{"formula": "Ni4YP2", "sg": "P42/mnm, #136", "xc": "r²SCAN", "a-axis resistivity at 300 K [uOhm cm]": 58, "resistivity ρ_c at T = 300 K [uOhm cm]": 37}
{"formula": "BaZn2Sn2", "sg": "P4/nmm", "xc": "r²SCAN", "a-axis resistivity at 300 K [uOhm cm]": 15, "resistivity ρ_c at T = 300 K [uOhm cm]": 110}
{"formula": "1T-tantalum carbosulfide", "xc": "PBEsol with spin–orbit coupling", "a-axis resistivity at 300 K [uOhm cm]": 32, "resistivity ρ_c at T = 300 K [uOhm cm]": 570}
{"formula": "hcp Ni", "sg": "P63/mmc", "xc": "GGA-PBEsol", "a-axis resistivity at 300 K [uOhm cm]": 2.2, "resistivity ρ_c at T = 300 K [uOhm cm]": 2.7, "measured": "Ni (fcc, Fm-3m): resistivity = 6.84 μΩ cm (273 to 298 K)"}
{"formula": "ε-HfH2", "sg": "I4/mmm", "xc": "r²SCAN", "a-axis resistivity at 300 K [uOhm cm]": 14, "resistivity ρ_c at T = 300 K [uOhm cm]": 14}
{"formula": "ThCr2Si2-type Co2SrSi2", "sg": "I4/mmm, #139", "xc": "r²SCAN", "a-axis resistivity at 300 K [uOhm cm]": 18, "resistivity ρ_c at T = 300 K [uOhm cm]": 12}
{"formula": "Pt2NiCa2", "sg": "Immm, #71", "xc": "PBEsol with spin–orbit coupling", "a-axis resistivity at 300 K [uOhm cm]": 14, "resistivity ρ_b at T = 300 K [uOhm cm]": 12, "resistivity ρ_c at T = 300 K [uOhm cm]": 23}
{"formula": "SrSn", "sg": "Cmcm", "xc": "r²SCAN", "a-axis resistivity at 300 K [uOhm cm]": 41, "resistivity ρ_b at T = 300 K [uOhm cm]": 100, "resistivity ρ_c at T = 300 K [uOhm cm]": 32}
{"formula": "CuLaSb2", "sg": "P4/nmm, #129", "xc": "PBEsol with spin–orbit coupling", "a-axis resistivity at 300 K [uOhm cm]": 19, "resistivity ρ_c at T = 300 K [uOhm cm]": 160}
{"formula": "Cu3BiSe4", "sg": "I-42m, #121", "xc": "PBEsol with spin–orbit coupling", "a-axis resistivity at 300 K [uOhm cm]": 85, "resistivity ρ_c at T = 300 K [uOhm cm]": 100}